Calculated properties

compound & symmetry & functional & shear modulus of elasticity [GPa] & Young modulus [GPa] \\
\hline
Li₂HgO₂ & No. 166 & r2SCAN & 22 & 59 \\